Calculations on MgSn$_2$S$_2$Se in Immm with mTASK yield an electron effective mass of 0.27 mₑ.